Calculated properties

Within vdW-DF-cx, rhombohedral Sn$_{5}$Se$_{6}$ (space group R-3m, No. 166) is found to have a mass density of 6.15 g/cc, an energy relative to the most stable decomposition products of 15 meV/atom and an electronic DOS g(E$_{F}$) of 0.42 per eV per atom.

Cd3HgS3Te (space group R3m) was studied in HSE06, where its mass density equals 5.677 g/cc, its mean nearest-neighbour (NN) spacing equals 2.598 Å, its length of lattice vector a equals 8.580 Å, its c equals 10.48 Å and its average distance from the Hg site to its 4 nearest neighbors equals 2.642 Å.